Computed values

Calculations on a sheet of Pt₃MgO₈ (No. 166) (number of layers: 1) with DFT-LDA yield an energy of cleavage of 0.2 J m⁻².
Calculations on a sheet of HfS₂ (No. 166) (number of layers: 3) with DFT-LDA yield an energy of cleavage of 0.2 J m⁻².
With HSE06+D3, we obtain for a sheet of Sn₄TiSe₁₀ (No. 12) (number of layers: 1) an energy of cleavage of 0.2 J m⁻².
Calculations on a sheet of PdLi₂I₆ (No. 162) (number of layers: 1) with HSE06+D3 yield an energy of cleavage of 0.1 J m⁻².